Computed values

TiZrInGa (P4mm, no. 99) was studied in DFT-PBEsol, where its elastic constant C13 equals 78.78 GPa, its elastic constant C33 equals 180.5 GPa, its elastic constant C44 equals 88.26 GPa, its polarization-averaged intraband plasma energy equals 4.104 eV, its ħω_p,ab equals 4.659 eV and its bare c-axis plasma frequency ω_p,c equals 2.666 eV. Within AM05, Mg3HgO4 (P-6m2, no. 187) is found to have an elastic constant C13 of 83.04 GPa, an elastic constant C33 of 184.9 GPa, an elastic constant C44 of 48.72 GPa and a Poisson's ratio (Hill) of 0.415. Within DFT-PBEsol, YNi2Al (P4/mmm, no. 123) is found to have an elastic constant C13 of 110.0 GPa, an elastic constant C33 of 194.6 GPa, an elastic constant C44 of 43.16 GPa, a polarization-averaged intraband plasma energy of 5.464 eV, a ħω_p,ab of 5.325 eV and a bare c-axis plasma frequency ω_p,c of 5.732 eV. Na2HgGeSe4 (I-42m) was studied in DFT-PBEsol, where its elastic constant C13 equals 13.80 GPa, its elastic constant C33 equals 76.42 GPa, its elastic constant C44 equals 8.30 GPa, its Poisson's ratio (Hill) equals 0.324, its longitudinal wave velocity of the polycrystalline aggregate equals 2.797 km s⁻¹ and its aggregate shear-wave velocity V_S equals 1.428 km s⁻¹.